Computed values

When CaMgPd2Si2 (P-3m1) (-0.5% uniaxial strain along [11-20]) is calculated with PBEsol+DMFT, the maximum PM-phase persistent d-shell moment is 0.000 Bohr magnetons, the maximum equal-time d-shell moment is 0.674 Bohr magnetons and the quasiparticle mass enhancement is 1.006. We ran PBEsol+DMFT on an Ag(Pd) center (next to 12 Pd) in MnPd7 (Fm-3m, No. 225) (1 in 28) (remark: not the ground state) and found that its maximum PM-phase persistent d-shell moment is 4.177 Bohr magnetons and its maximum equal-time d-shell moment is 4.247 Bohr magnetons. We ran PBEsol+DMFT on a Cu(Pd) center (site 1 of 2) in PdF3 (P321, No. 150) (1 in 9) and found that its maximum PM-phase persistent d-shell moment is 1.729 Bohr magnetons and its maximum equal-time d-shell moment is 1.846 Bohr magnetons. When TaTi2S5Se (P3m1, No. 156) is calculated with PBEsol+DMFT, the maximum PM-phase persistent d-shell moment is 0.068 Bohr magnetons, the maximum equal-time d-shell moment is 1.474 Bohr magnetons and the quasiparticle mass enhancement is 1.001. We ran PBEsol+DMFT on Ti2MnSe4S2 (C2/m, No. 12) and found that its maximum PM-phase persistent d-shell moment is 3.019 Bohr magnetons and its maximum equal-time d-shell moment is 3.274 Bohr magnetons. When ordered MgMnS1.5Se0.5 (Cm, No. 8) (+2% uniaxial strain along [001]) is calculated with PBEsol+DMFT, the maximum PM-phase persistent d-shell moment is 4.804 Bohr magnetons and the maximum equal-time d-shell moment is 4.824 Bohr magnetons. When Fe2Zn2OSe3 (C222, No. 21) (on the lattice of Fe2Zn2OTe3) is calculated with PBEsol+DMFT, the maximum PM-phase persistent d-shell moment is 3.131 Bohr magnetons and the maximum equal-time d-shell moment is 3.225 Bohr magnetons. When B19 MoRh (Pmma, No. 51) is calculated with PBEsol+DMFT, the maximum PM-phase persistent d-shell moment is 0.087 Bohr magnetons, the maximum equal-time d-shell moment is 1.787 Bohr magnetons and the quasiparticle mass enhancement is 1.136. We ran PBEsol+DMFT on kieserite-type H2MnSeO5 (remark: not the ground state) and found that its maximum PM-phase persistent d-shell moment is 4.847 Bohr magnetons and its maximum equal-time d-shell moment is 4.862 Bohr magnetons. When TiMnCo6 (P4/mmm, No. 123) is calculated with PBEsol+DMFT, the maximum PM-phase persistent d-shell moment is 1.229 Bohr magnetons, the maximum equal-time d-shell moment is 2.376 Bohr magnetons and the quasiparticle mass enhancement is 1.829. We ran PBEsol+DMFT on Mn4Pd5 (I4/mmm, No. 139) (on the lattice of Mn4Co5) and found that its maximum PM-phase persistent d-shell moment is 0.926 Bohr magnetons, its maximum equal-time d-shell moment is 2.204 Bohr magnetons and its quasiparticle mass enhancement is 1.921. We ran PBEsol+DMFT on Ta2Zr2VN5 (P-6m2, No. 187) (on the lattice of Ta2Nb2VN5) and found that its maximum PM-phase persistent d-shell moment is 0.119 Bohr magnetons, its maximum equal-time d-shell moment is 1.683 Bohr magnetons and its quasiparticle mass enhancement is 1.034. When CoAg2Sb8 (P-1, No. 2) is calculated with PBEsol+DMFT, the maximum PM-phase persistent d-shell moment is 0.083 Bohr magnetons, the maximum equal-time d-shell moment is 1.322 Bohr magnetons and the quasiparticle mass enhancement is 1.045. We ran PBEsol+DMFT on MgTi2O4 (Fd-3m, No. 227) (-2.4% uniaxial strain along [111]) and found that its maximum PM-phase persistent d-shell moment is 0.463 Bohr magnetons, its maximum equal-time d-shell moment is 1.367 Bohr magnetons and its quasiparticle mass enhancement is 1.762. When CoNiMn2 (P-6m2, No. 187) is calculated with PBEsol+DMFT, the maximum PM-phase persistent d-shell moment is 1.383 Bohr magnetons, the maximum equal-time d-shell moment is 2.437 Bohr magnetons and the quasiparticle mass enhancement is 1.904. When Ti3W (Cmcm, No. 63) is calculated with PBEsol+DMFT, the maximum PM-phase persistent d-shell moment is 0.257 Bohr magnetons, the maximum equal-time d-shell moment is 1.663 Bohr magnetons and the quasiparticle mass enhancement is 1.171. We ran PBEsol+DMFT on Mn6Co5Ga (Cmmm, No. 65) and found that its maximum PM-phase persistent d-shell moment is 3.353 Bohr magnetons and its maximum equal-time d-shell moment is 3.553 Bohr magnetons. When cubic Laves phase YCo2 (Fd-3m) is calculated with PBEsol+DMFT, the maximum PM-phase persistent d-shell moment is 0.334 Bohr magnetons, the maximum equal-time d-shell moment is 1.482 Bohr magnetons and the quasiparticle mass enhancement is 1.617. We ran PBEsol+DMFT on V4CrSe4 (I4/m) (on the lattice of V4CrTe4) and found that its maximum PM-phase persistent d-shell moment is 0.130 Bohr magnetons and its maximum equal-time d-shell moment is 1.801 Bohr magnetons. We ran PBEsol+DMFT on LaCoSi (P4/nmm, No. 129) (on the lattice of YCoSi) and found that its maximum PM-phase persistent d-shell moment is 0.254 Bohr magnetons, its maximum equal-time d-shell moment is 1.391 Bohr magnetons and its quasiparticle mass enhancement is 1.380. When Ni2Cu3Ag3Al2 (Pm) is calculated with PBEsol+DMFT, the maximum PM-phase persistent d-shell moment is 0.403 Bohr magnetons, the maximum equal-time d-shell moment is 1.025 Bohr magnetons and the quasiparticle mass enhancement is 1.980. When MnIrCoAl (P4/nmm, No. 129) is calculated with PBEsol+DMFT, the maximum PM-phase persistent d-shell moment is 3.612 Bohr magnetons and the maximum equal-time d-shell moment is 3.770 Bohr magnetons. We ran PBEsol+DMFT on La3Ni2N6 (I4/mmm, No. 139) (remark: not the ground state) and found that its maximum PM-phase persistent d-shell moment is 0.026 Bohr magnetons, its maximum equal-time d-shell moment is 0.919 Bohr magnetons and its quasiparticle mass enhancement is 1.036. We ran PBEsol+DMFT on RuCo2PtAl4 (P4/mmm, No. 123) and found that its maximum PM-phase persistent d-shell moment is 0.226 Bohr magnetons, its maximum equal-time d-shell moment is 1.360 Bohr magnetons and its quasiparticle mass enhancement is 1.426. We ran PBEsol+DMFT on L12 Fe3Ga and found that its maximum PM-phase persistent d-shell moment is 1.761 Bohr magnetons and its maximum equal-time d-shell moment is 2.318 Bohr magnetons. We ran PBEsol+DMFT on AlTi2C (Cmmm, No. 65) and found that its maximum PM-phase persistent d-shell moment is 0.186 Bohr magnetons, its maximum equal-time d-shell moment is 1.609 Bohr magnetons and its quasiparticle mass enhancement is 1.200. We ran PBEsol+DMFT on SmRuGe(100) surface (P4/nmm, No. 129) (6.4 Å film) and found that its maximum PM-phase persistent d-shell moment is 0.155 Bohr magnetons, its maximum equal-time d-shell moment is 1.491 Bohr magnetons and its quasiparticle mass enhancement is 1.096. When Co5CuAl4 (P4/mmm) is calculated with PBEsol+DMFT, the maximum PM-phase persistent d-shell moment is 0.377 Bohr magnetons, the maximum equal-time d-shell moment is 1.426 Bohr magnetons and the quasiparticle mass enhancement is 1.608. We ran PBEsol+DMFT on Ti2W7 (P-3m1) and found that its maximum PM-phase persistent d-shell moment is 0.122 Bohr magnetons, its maximum equal-time d-shell moment is 1.588 Bohr magnetons and its quasiparticle mass enhancement is 1.041. We ran PBEsol+DMFT on Ru (R-3m, No. 166) and found that its maximum PM-phase persistent d-shell moment is 0.115 Bohr magnetons, its maximum equal-time d-shell moment is 1.589 Bohr magnetons and its quasiparticle mass enhancement is 1.191. We ran PBEsol+DMFT on Co4PtNi3 (C2/m, No. 12) (-1.5% biaxial strain in the (100) plane) and found that its maximum PM-phase persistent d-shell moment is 0.992 Bohr magnetons, its maximum equal-time d-shell moment is 1.679 Bohr magnetons and its quasiparticle mass enhancement is 2.314. When a Zr(Ta) center in TaRu3Al2 (P4/mmm, No. 123) (1 in 4) is calculated with PBEsol+DMFT, the maximum PM-phase persistent d-shell moment is 0.089 Bohr magnetons and the maximum equal-time d-shell moment is 1.447 Bohr magnetons.